DFT results

Sb4S3 [Pnma]; r2SCAN+D3 (remark: with a line 93% as strong at 333 cm⁻¹); strongest infrared line: 281 cm⁻¹